I-Cu2WS4 in I-42m was studied in rev-vdW-DF2, where its unit cell volume (14 atoms) equals 295.9 Å³.

Hg2ZnTe3 in Imm2 was studied in PBE, where its unit-cell volume (12 atoms) equals 410.6 Å³ and its volume per atom equals 34.22 Å³.

Rb$_{2}$TeBr$_{5}$Cl in I4mm was studied in LDA, where its volume of the unit cell (Z = 2) equals 553.3 Å³.

TaAu$_{2}$F$_{3}$ in C2/c was studied in r²SCAN, where its unit cell volume equals 1533 Å³, its number of formula units Z equals 16 and its volume per atom equals 15.97 Å³.

Within r2SCAN+rVV10, Ag$_{3}$RbTeSe in C2/m is found to have a unit cell volume (Z = 4) of 634.1 Å³ and a volume per atom of 26.42 Å³.

Within r²SCAN, PtSrP in P2$_{1}$/c is found to have a conventional cell volume of 278.9 Å³ and a number of formula units Z of 4.

Within r²SCAN, CuNa$_{2}$LiO$_{2}$ in I4/mmm is found to have a conventional cell volume (12 atoms) of 165.7 Å³ and a volume per atom of 13.81 Å³.

Within r²SCAN, GaCdCsCl$_{6}$ in P312 is found to have a volume of the conventional unit cell of 289.9 Å³ and a number of formula units Z of 1.

Within r2SCANh, Be$_{7}$Mg$_{3}$H$_{20}$ in P2$_{1}$ is found to have a cell volume of 504.6 Å³ and a number of formula units Z of 2.

Within r²SCAN, Tl3TaO4 in I-43m is found to have a unit-cell volume of 323.7 Å³, a number of formula units Z of 2 and a volume per atom of 20.23 Å³.

Within r²SCAN, GaBaGeF in P4/nmm is found to have a cell volume (8 atoms) of 177.2 Å³ and a volume per atom of 22.15 Å³.

Within PBEsol, Ti$_{3}$Zr$_{2}$N$_{5}$ in I4/mmm is found to have a volume of the unit cell of 208.6 Å³ and a number of formula units Z of 2.